Calculated properties

Crystal; Space group; Functional; Remark; Result
trigonal PbTiI6; P-3m1; r2SCAN+rVV10; -; net moment 0.00 μB/formula unit
VPd3; Pm-3m; rSCAN; not the ground state; total magnetization per formula unit 1.39 μ_B
orthorhombic Cr2IrSe5; Pnma; r2SCAN+rVV10; the magnetic order is undecided; net moment per formula unit 0.00 μB
cubic Cs4NaCr3Br12; Im-3m; r2SCAN+U+rVV10; -; net magnetisation 11.0 μB per formula unit
NaGdRu3Si2As; P4/nmm; r²SCAN; the magnetic order is undecided; magnetic moment per formula unit 7.24 μB
MnCo2AgN; P4/mmm; r²SCAN; another spin order may be lower; total spin moment per formula unit 6.84 μB
orthorhombic InAsSe; Pbam; HSE06; -; total spin moment 0.00 μB/formula unit
hexagonal AlCo3; P-6m2; r²SCAN; another spin order may be lower; total magnetic moment 5.02 μB per formula unit